Computed values

Zn4SeS3 [I-42m] by r2SCAN -> unit cell volume 325.1 Å³, number of formula units Z 2